{"compound": "NaBaBi", "space_group": "P-62m", "method": "r²SCAN+rVV10", "magnetic moment [μB per formula unit]": 0.00}
{"compound": "CdSe2", "space_group": "Pbca", "method": "r²SCANh", "magnetic moment [μB per formula unit]": 0.00}
{"compound": "Y2Ni3", "space_group": "Cmce", "method": "r2SCAN", "magnetic moment [μB per formula unit]": 0.00}
{"compound": "BaPbTi2O6", "space_group": "Pmm2", "method": "r2SCAN", "magnetic moment [μB per formula unit]": 0.00}
{"compound": "MgIn3", "space_group": "Pm-3m", "method": "r2SCAN", "magnetic moment [μB per formula unit]": 0.00}
{"compound": "Co2N", "space_group": "Pbcn", "method": "r2SCAN", "magnetic moment [μB per formula unit]": 0.00}
{"compound": "Sc2FeCoRh2", "space_group": "C2/m", "method": "PBE", "remark": "doubtful; another spin order may be lower", "magnetic moment [μB per formula unit]": 3.09}
{"compound": "AgIrCo2", "space_group": "P4/mmm", "method": "MS2", "remark": "another spin order may be lower", "magnetic moment [μB per formula unit]": 5.04}